Q: What does r²SCAN+U+rVV10 give for tetragonal CsCoCl4 (I4_1/a, #88)?
A: The unit cell volume (24 atoms) is 781.4 Å³ and the volume per atom is 32.56 Å³.

Q: What does r²SCAN give for cubic Ti2Rh6H (Fm-3m, #225)?
A: The unit cell volume (Z = 4) is 455.0 Å³ and the volume per atom is 12.64 Å³.

Task: estimate the HSE06 result for Cu4C4N4SeS3 (R3m).
Answer: unit-cell volume (hexagonal axes) 890.5 Å³, number of formula units Z 3 and volume per atom 18.55 Å³

Q: What does r²SCAN+rVV10 give for tetragonal LiTl2SbS4 (I-4, #82)?
A: The unit cell volume is 422.9 Å³, the number of formula units Z is 2 and the volume per atom is 26.43 Å³.

Q: What does r²SCAN+rVV10 give for HgGa2GeAs4 (I-42m)?
A: The unit cell volume (16 atoms) is 379.0 Å³.

Q: What does r²SCAN give for monoclinic Na3Ag2Sn4 (C2/m, #12)?
A: The cell volume V (Z = 2) is 453.1 Å³ and the volume per atom is 25.17 Å³.

Task: estimate the PBE result for zinc-blende SiGe (F-43m, #216).
Answer: unit cell volume (8 atoms) 176.8 Å³

Q: What does PBE give for tetragonal Gd2Co2AlAs (P4mm, #99)?
A: The cell volume V is 113.3 Å³ and the number of atoms in the cell is 6.

Task: estimate the r²SCAN result for rhombohedral Sr2Pt6SiB (R-3m, #166).
Answer: conventional cell volume (hexagonal axes, Z = 3) 541.8 Å³

Task: estimate the PET-MAD-S 1.6 (machine-learned potential) result for Zn2Hg2SSe3 (P3m1).
Answer: volume of the conventional unit cell 201.7 Å³ and number of atoms in the cell 8

Task: estimate the PBE result for rhombohedral CdSnO3 (R32, #155).
Answer: volume of the unit cell (hexagonal axes, Z = 6) 403.9 Å³

Q: What does SCAN+rVV10 give for D022 MoNi3 (I4/mmm)?
A: The cell volume V is 91.03 Å³, the number of atoms in the cell is 8 and the volume per atom is 11.38 Å³.